Calculated properties

* SrLaAg2P2 (space group P-3m1): DFT (PBEsol) bulk modulus 76 GPa
* Pb on amorphous HfSiO4: r2SCAN meta-GGA (remark: a learned potential made the glass) work function of the parted electrode 3.86 eV, unrelaxed work of separation 0.161 J/m²
* Cu3AgCl4 (space group I-42m): DFT (PBEsol) hole mass (harmonic mean over directions) 0.628 m_e, shear modulus (Hill average) 3.03 GPa, Young's modulus (Hill average) 8.92 GPa, elastic constant C11 61.75 GPa, elastic constant C12 54.41 GPa
* BaCuF4 (space group I4/mcm): r2SCAN meta-GGA net magnetic moment 0.00 μB/atom
* TaNbO5 (space group Cc): r2SCAN meta-GGA (remark: signs depend on the cell's orientation) Pockels coefficient (r21) -3.26 pm/V, Pockels coefficient (r13) -3.18 pm/V, Pockels coefficient (r53) -1.70 pm/V, Pockels coefficient (r31) -0.57 pm/V
* Sr3Rh4Sb4 (space group I-43m): r2SCAN meta-GGA formation energy -0.79 eV/atom
* Sc3Ru3SiAs2 (space group P-62m): r2SCAN meta-GGA shear modulus 96.2 GPa, Young's modulus 242 GPa, Poisson ratio 0.26, density 7.18 g/cm³, hydrostatic bulk modulus 168 GPa, universal anisotropy index 0.01
* VCrNi8 (space group P4/m), +2.4% (001) biaxial strain: optB88-vdW volume 11.1 Å³/atom
* Bi3(TeO6)(BO3) (space group P6_3), bismuth vacancy defect: r²SCAN with HSE06 band edges (remark: further charges may be stable) zero phonon line (electron capture at charge -2) 2.66 eV, relaxation energy (electron capture at charge -2) 1.28 eV, mean phonon energy (electron capture at charge -2) 48 meV, lower bound on the Huang Rhys factor (electron capture at charge -2) 26.8, classical barrier to nonradiative capture (electron capture at charge -2) 0.38 eV, emission peak if radiative (electron capture at charge -2) 1.38 eV
* ScHf4Al (space group C2/m): r2SCAN meta-GGA colour CIELAB (L*) 80, colour CIELAB (a*) 0.00, colour CIELAB (b*) 2, colour CIELAB (C*) 2
* gamma-tellurium dioxide, iron substitutional on tellurium: r²SCAN with HSE06 band edges transition level above valence band (+2/+1) 0.18 eV, transition level below conduction band (+2/+1) 4.06 eV, transition level above valence band (+1/0) 0.89 eV, transition level below conduction band (+1/0) 3.35 eV, transition level above valence band (0/-1) 1.16 eV, transition level below conduction band (0/-1) 3.09 eV
* AgPdPt2O6 (space group Cmmm): r2SCAN meta-GGA field gradient Vzz (Ag) 10.1 ×10²¹ V/m², field gradient's asymmetry (Ag) 0.81
* RbLiNd2S4 (space group Cmcm): HSE06 hybrid DFT (remark: 4f levels left out) calculated least direct gap 2.67 eV
* Sc2FeSnSi (space group C2/m): r2SCAN meta-GGA (remark: metallic, and in good metals electrons carry most of the heat) bulk over shear modulus 1.64, longitudinal sound speed 5.68 km/s, transverse sound speed 3.29 km/s, mean sound speed 3.65 km/s, Debye temperature 410 K, minimum lattice thermal conductivity 0.97 W/(m K)
* BaSr2WO6 (space group P21/c): r²SCAN shifted to the HSE06 gap onset of direct absorption at 1 per μm 4.79 eV, calculated onset above band gap 0.43 eV, onset of direct absorption at 10 per μm 5.11 eV, direct absorption at 589 nm 0.00 per μm, efficiency of an ideal solar cell 0.5 μm thick by direct absorption 0.0 %
* wurtzite GaN (space group P63mc), Na on Ga's site: r²SCAN with HSE06 band edges (remark: further charges may be stable) transition level above valence band (-1/-2) 1.48 eV, transition level below conduction band (-1/-2) 1.71 eV
* NaLiNbBr6 (space group P-31c): r²SCAN+rVV10 energy above hull 35 meV/atom, cohesive energy 3.38 eV/atom, density 4.03 g/cm³
* SrCuTeF (space group P4/nmm), fluorine antisite on the tellurium site: r²SCAN with HSE06 band edges emission width at 300 K (electron capture at charge +1) 0.47 eV
* Ti2FePdPt2Al2 (space group P-4m2): r2SCAN meta-GGA plasma frequency 3.31 eV, rms Fermi velocity 3.49 ×10⁵ m/s, resistivity times mean free path 16.6 ×10⁻¹⁶ Ω m², lowest plasma frequency 3.24 eV, highest plasma frequency 3.43 eV, resistivity times mean free path along best axis 15.2 ×10⁻¹⁶ Ω m²
* Cs3Cr2H9 (space group P6_3/mmc): r2SCAN meta-GGA nearest neighbours (Cr–H) 1.69 Å, nearest neighbours (Cs–H) 3.15 Å
* CeOF2 (space group P4/mmm): HSE06 hybrid DFT calculated band gap 3.69 eV
* Na4DyEr3Se8 (space group R-3m): r²SCAN+rVV10 volume 24.7 Å³/atom
* inverse Heusler Mn2CoGe, biaxially strained by -2.25% in the (001) plane, cell otherwise fixed: r²SCAN-L (remark: doubtful) density of states within about 0.2 eV of the Fermi level 0.694 states/eV per atom, mean Fermi velocity 1.502 10⁵ m/s, spin polarisation near the Fermi level 99.62 %, largest spin moment on one atom 2.845 μB, energy relative to the unstrained cell 17.55 meV/atom, mean in-plane stress, positive in tension -8.964 GPa
* Sn3SeS5 (space group R3), uniaxial strain ε = -0.75% along [11-20]: r²SCAN-L calculated band gap 1.45 eV
* LiTiRuAs (space group F-43m): DFT-LDA lowest optical phonon at the zone centre (negative if imaginary) 208.5 cm⁻¹
* LaCeBeN3 (space group P2_1/m): r2SCAN meta-GGA distance to the next valence band 0.00 eV
* Zr4CoAg (space group P4/mcc), Nb substituting for Zr, 1 in 16: DFT (PBEsol) substitution energy 0.48 eV
* CrWO4 (space group Cmmm), (010) surface: r2SCAN meta-GGA work function 4.92 eV
* NiPdGa (space group Pnma): r2SCAN meta-GGA mean Bader charge (Ni) -0.08 e, mean Bader charge (Pd) -0.41 e, mean Bader charge (Ga) 0.49 e
* Ag3Au4Zn4 (space group P-1): r2SCAN meta-GGA states at the Fermi level per eV per atom of its element (Ag 4d) 0.034, states at the Fermi level per eV per atom of its element (Au 5d) 0.061, states at the Fermi level per eV per atom of its element (Zn 3d) 0.005
* CuAl(001)/In4Se3(010) interface: r²SCAN+rVV10 (remark: this method failed a lab check: work of separation) work of separation 1.17 J/m²
* hexagonal vanadium diboride: WC density of states within about 0.4 eV of the Fermi level 0.400 states/eV per atom